- NaZr3N4 (space group R-3m), (0001) surface: DFT-r2SCAN (remark: on (0001), with the saddle 0.41 eV below the gas) dissociative adsorption barrier of gas-phase NH3 (r2SCAN) 0.00 eV